## rhombohedral Mo2V2O11 (R-3m)
r2SCAN+rVV10 shifted to the HSE06 gap results
theoretical onset above band gap: 0.20 eV
onset of direct absorption at 10 per μm: 2.10 eV
direct absorption at 589 nm: 11 per μm
efficiency of an ideal solar cell 0.5 μm thick by direct absorption: 21.0 %

## monoclinic Pb5S2Br6 (C2/m)
r2SCAN+rVV10 shifted to the HSE06 gap results
theoretical onset above band gap: 0.40 eV
onset of direct absorption at 10 per μm: 3.65 eV
direct absorption at 589 nm: 0.00 per μm
efficiency of an ideal solar cell 0.5 μm thick by direct absorption: 6.4 %

## rhombohedral BiAgSe2 (R-3m)
r2SCAN shifted to the HSE06 gap + spin-orbit coupling results
theoretical onset above band gap: 0.57 eV
onset of direct absorption at 10 per μm: 1.94 eV
direct absorption at 589 nm: 29 per μm
efficiency of an ideal solar cell 0.5 μm thick by direct absorption: 16.9 %

## rhombohedral Au3Rb2CsP2 (R-3m)
r2SCAN+rVV10 shifted to the HSE06 gap results
theoretical onset above band gap: 0.16 eV
onset of direct absorption at 10 per μm: 2.46 eV
direct absorption at 589 nm: 1.1 per μm
efficiency of an ideal solar cell 0.5 μm thick by direct absorption: 21.7 %

## Na2InUBr8 (P2/m)
r2SCAN+U shifted to the HSE06 gap results
theoretical onset above band gap: 0.13 eV
onset of direct absorption at 10 per μm: 3.58 eV
direct absorption at 589 nm: 0.020 per μm
efficiency of an ideal solar cell 0.5 μm thick by direct absorption: 13.3 %

## orthorhombic MnBa2Te3 (Cmcm)
r2SCAN+rVV10 shifted to the HSE06 gap results
theoretical onset above band gap: 0.48 eV
onset of direct absorption at 10 per μm: 2.79 eV
direct absorption at 589 nm: 0.00 per μm
efficiency of an ideal solar cell 0.5 μm thick by direct absorption: 10.0 %

## monoclinic Co2BaCs2O6 (C2/m)
r2SCAN+U shifted to the HSE06 gap results
theoretical onset above band gap: 0.09 eV
direct absorption at 589 nm: 0.00 per μm
efficiency of an ideal solar cell 0.5 μm thick by direct absorption: 7.6 %

## Ba4N2ICl (R-3m)
r2SCAN+rVV10 shifted to the HSE06 gap results
theoretical onset above band gap: 0.47 eV
onset of direct absorption at 10 per μm: 2.95 eV
direct absorption at 589 nm: 0.23 per μm
efficiency of an ideal solar cell 0.5 μm thick by direct absorption: 13.5 %

## orthorhombic Ac2LiHS3 (Immm)
r2SCAN shifted to the HSE06 gap results
theoretical onset above band gap: 1.00 eV
onset of direct absorption at 10 per μm: 3.89 eV
direct absorption at 589 nm: 0.00 per μm
efficiency of an ideal solar cell 0.5 μm thick by direct absorption: 2.9 %